Computed values

## La2RhPd (Amm2)
r2SCAN+D3(BJ) results
unit cell volume: 192.0 Å³
number of formula units Z: 2

## tetragonal Al₆PAs₅ (P4̄m2)
r2SCAN+D3(BJ)-ATM results
unit cell volume: 266.8 Å³
number of formula units Z: 1

## Sc2SeS (R3m)
r2SCAN+rVV10 results
unit cell volume (hexagonal axes): 225.9 Å³
number of formula units Z: 3
volume per atom: 18.82 Å³

## tetragonal Co₂KGe₂ (I4/mmm)
r2SCAN results
unit cell volume (Z = 2): 193.7 Å³

## rock-salt KF
PBE+D3(BJ) results
unit cell volume: 153.4 Å³
number of atoms in the cell: 8

## MgSn2F6 (P21/c)
r2SCAN results
unit cell volume (18 atoms): 313.7 Å³
volume per atom: 17.43 Å³

## LaRuSn (C2/m)
r2SCAN results
unit cell volume: 289.7 Å³
number of formula units Z: 4

## hexagonal Al₅W (P6₃22)
LDA results
unit cell volume (12 atoms): 178.7 Å³
volume per atom: 14.89 Å³

## orthorhombic FeCaOS (Cmc2₁)
CHGNet 0.3.0 (machine-learned potential) results
remark: doubtful: it relaxed to a cell whose proportions differ from the given one's by over 8%
unit cell volume: 290.9 Å³
number of atoms in the cell: 16
volume per atom: 18.18 Å³

## orthorhombic AuSc (Pmma)
SevenNet-l3i5 (machine-learned potential) results
unit cell volume (4 atoms): 79.44 Å³
volume per atom: 19.86 Å³

## NbGe2 (Fddd)
r2SCAN results
unit cell volume (Z = 8): 391.7 Å³

## LiCoCrO3(PO4) (P1)
r2SCAN+U results
unit cell volume: 149.6 Å³
number of atoms in the cell: 11

## orthorhombic BiBeY (Cmcm)
r2SCAN+rVV10 results
unit cell volume: 293.3 Å³
number of atoms in the cell: 12

## orthorhombic CaS₂ (Immm)
OFR2 results
unit cell volume: 136.5 Å³
number of atoms in the cell: 6

## triclinic W₄CaNa₃O₇N₅ (P1)
r2SCAN+rVV10 results
unit cell volume: 232.8 Å³
number of formula units Z: 1

## trigonal ordered CdS₀.₇₅Se₀.₂₅ (P3m1)
Stillinger-Weber (force field) results
unit cell volume (8 atoms): 204.2 Å³

## rhombohedral Cd₃In₄ (R3̄m)
r2SCAN results
unit cell volume (hexagonal axes, 21 atoms): 531.0 Å³

## cubic Al₂Ni (Fm3̄m)
MACE-MPA-0 (machine-learned potential) results
unit cell volume (12 atoms): 182.4 Å³

## trigonal GaCuOS (P3m1)
SevenNet-l3i5 (machine-learned potential) results
unit cell volume (4 atoms): 61.00 Å³

## orthorhombic ordered NbPdGe₀.₅Si₀.₅ (Pmc2₁)
r2SCAN results
unit cell volume (12 atoms): 185.6 Å³
volume per atom: 15.47 Å³

## NdGaO3 (Pm-3m)
SevenNet-0 (machine-learned potential) results
unit cell volume: 58.41 Å³
number of formula units Z: 1

## rhombohedral Nb₅TiGe₃ (R3)
PBEsol results
unit cell volume (hexagonal axes): 475.4 Å³
number of formula units Z: 3

## Br4I3Cl (Imm2)
LDA results
unit cell volume: 494.5 Å³
number of atoms in the cell: 16

## dhcp Al
r2SCAN results
unit cell volume: 63.67 Å³
number of atoms in the cell: 4
volume per atom: 15.92 Å³

## double perovskite WCaSr₂O₆ (P2₁/c)
PBEsol results
unit cell volume: 273.2 Å³
number of formula units Z: 2

## tetragonal Sn₂SrBa₂O₇ (I4/mmm)
r2SCAN results
unit cell volume: 363.6 Å³
number of atoms in the cell: 24

## tetragonal TiSrO₃ (I4/mcm)
HSE06 results
unit cell volume (20 atoms): 236.8 Å³

## PbSb2O6-type MnSb₂O₆
r2SCAN results
unit cell volume: 109.3 Å³
number of formula units Z: 1

## triclinic Ga₃In₂AsN₄ (P1)
GFN1-xTB (tight binding) results
unit cell volume: 158.5 Å³
number of formula units Z: 1
volume per atom: 15.85 Å³

## triclinic TaZr₂Co₂N₅ (P1̄)
r2SCAN results
unit cell volume: 1885 Å³
number of atoms in the cell: 160
volume per atom: 11.78 Å³

## rhombohedral ordered Hf₁.₅Zr₀.₅WN₃ (R3)
PBEsol results
unit cell volume (hexagonal axes, 36 atoms): 400.6 Å³
volume per atom: 11.13 Å³

## triclinic Al₂Sr₂Si₂PN₅ (P1)
PET-OMAD-S (machine-learned potential) results
unit cell volume (Z = 1): 164.6 Å³